{"compound": "monoclinic Pd8AgBi2", "space_group": "C2/m, No. 12", "method": "r2SCAN", "R at λ = 450 nm [%]": 57, "R at λ = 550 nm [%]": 59, "R at λ = 633 nm [%]": 62, "R at λ = 650 nm [%]": 62}
{"compound": "HfZr4Ag", "space_group": "P4/mmm", "method": "r2SCAN", "R at λ = 450 nm [%]": 54, "R at λ = 550 nm [%]": 59, "R at λ = 633 nm [%]": 62, "R at λ = 650 nm [%]": 62}
{"compound": "tetragonal BaGaAl3", "space_group": "I4mm, No. 107", "method": "r2SCAN", "R at λ = 450 nm [%]": 63, "R at λ = 550 nm [%]": 61, "R at λ = 633 nm [%]": 58, "R at λ = 650 nm [%]": 57}
{"compound": "rhombohedral LaRuPd2Ga4", "space_group": "R-3m, No. 166", "method": "r2SCAN", "R at λ = 450 nm [%]": 47, "R at λ = 550 nm [%]": 50, "R at λ = 633 nm [%]": 49, "R at λ = 650 nm [%]": 49}
{"compound": "rhombohedral Hf3MoC4", "space_group": "R-3m, No. 166", "method": "r2SCAN", "R at λ = 450 nm [%]": 39, "R at λ = 550 nm [%]": 43, "R at λ = 633 nm [%]": 49, "R at λ = 650 nm [%]": 50}
{"compound": "MgZnAl2", "space_group": "I-4m2", "method": "r2SCAN", "R at λ = 450 nm [%]": 86, "R at λ = 550 nm [%]": 86, "R at λ = 633 nm [%]": 83, "R at λ = 650 nm [%]": 82}
{"compound": "cubic K4NaZn3F12", "space_group": "Im-3m, No. 229", "method": "r2SCAN", "R at λ = 450 nm [%]": 5, "R at λ = 550 nm [%]": 3, "R at λ = 633 nm [%]": 2, "R at λ = 650 nm [%]": 1}
{"compound": "CaMg2Zn10", "space_group": "Fmmm", "method": "r2SCAN", "R at λ = 450 nm [%]": 75, "R at λ = 550 nm [%]": 77, "R at λ = 633 nm [%]": 78, "R at λ = 650 nm [%]": 78}
{"compound": "ThCr2Si2-type SrPd2Sb2", "space_group": "I4/mmm", "method": "r2SCAN", "R at λ = 450 nm [%]": 46, "R at λ = 550 nm [%]": 44, "R at λ = 633 nm [%]": 47, "R at λ = 650 nm [%]": 47}
{"compound": "SrNbV2O8", "space_group": "P-3m1", "method": "r2SCAN+U", "R at λ = 450 nm [%]": 13, "R at λ = 550 nm [%]": 11, "R at λ = 633 nm [%]": 9, "R at λ = 650 nm [%]": 8}
{"compound": "tetragonal Y2AuSb4", "space_group": "P-4m2, No. 115", "method": "r2SCAN+rVV10", "R at λ = 450 nm [%]": 47, "R at λ = 550 nm [%]": 47, "R at λ = 633 nm [%]": 47, "R at λ = 650 nm [%]": 48}
{"compound": "cubic dysprosium monobismuthide", "space_group": "Fm-3m, No. 225", "method": "r2SCAN+rVV10", "R at λ = 450 nm [%]": 41, "R at λ = 550 nm [%]": 41, "R at λ = 633 nm [%]": 41, "R at λ = 650 nm [%]": 41}
{"compound": "CaIn2GaSn", "space_group": "Cmcm", "method": "r2SCAN", "R at λ = 450 nm [%]": 79, "R at λ = 550 nm [%]": 81, "R at λ = 633 nm [%]": 80, "R at λ = 650 nm [%]": 80}
{"compound": "hexagonal CaZn2", "space_group": "P6/mmm, No. 191", "method": "r2SCAN", "R at λ = 450 nm [%]": 68, "R at λ = 550 nm [%]": 67, "R at λ = 633 nm [%]": 75, "R at λ = 650 nm [%]": 80}
{"compound": "tetragonal Ca2NiAl4Ge2", "space_group": "I4/mmm, No. 139", "method": "r2SCAN", "R at λ = 450 nm [%]": 55, "R at λ = 550 nm [%]": 49, "R at λ = 633 nm [%]": 49, "R at λ = 650 nm [%]": 49}
{"compound": "hexagonal ErNi4B", "space_group": "P6/mmm, No. 191", "method": "r2SCAN", "R at λ = 450 nm [%]": 59, "R at λ = 550 nm [%]": 62, "R at λ = 633 nm [%]": 62, "R at λ = 650 nm [%]": 62}